At the r²SCAN level, BaRh2B2 (#139) shows a unit-cell volume of 174.8 Å³ and a number of atoms in the cell of 10.
At the r2SCAN+D4 level, CsK2TlCl4 (#10) shows a unit-cell volume (8 atoms) of 271.9 Å³.